r²SCAN, averaged at 300 K run on Rb2AgPdCl5 [P4/mmm] finished: mean hole mass = 0.493 mₑ
r2SCAN run on Cs2RbAg3Sb2 [R-3m] finished: formation energy = -0.4 eV/atom